At the r²SCAN level, NiMo3S4 (space group P-1) shows an E_hull of 45 meV per atom, a cohesive energy (E_coh) of 4.87 eV per atom, a DOS(EF) of 0.35 per eV per atom, a band value of the electronic specific heat coefficient of 6.64 mJ/(mol K²) and a volumetric mass density of 5.88 g/cm^3.
According to PBEsol+DMFT, a (100) slab of Rh3Sn (space group I4/mmm, No. 139) (4.0 Å film) has a linear specific heat coefficient γ of 32.036 mJ/(mol K²).
According to r²SCAN, Ra2CeIrO6 (space group Fm-3m, No. 225) has an E_hull of 0.0 meV per atom, a cohesive energy (E_coh) of 5.71 eV per atom, a DOS(EF) of 0.41 per eV per atom, a band value of the electronic specific heat coefficient of 9.6 mJ/(mol K²), a volumetric mass density of 9.48 g/cm^3 and a formation energy per atom including spin-orbit coupling of -2.625 eV per atom.
At the r²SCAN level, Nb2CAs MAX phase (space group P6_3/mmc, No. 194) shows a constant-volume heat capacity at 50 K of 12.0 J/(mol K), a constant-volume heat capacity at 100 K of 42.0 J/(mol K), a constant-volume heat capacity at 200 K of 70.8 J/(mol K), a constant-volume heat capacity at 298 K of 83.2 J/(mol K), a constant-volume heat capacity at 600 K of 94.8 J/(mol K) and a constant-volume heat capacity at 1000 K of 98.0 J/(mol K).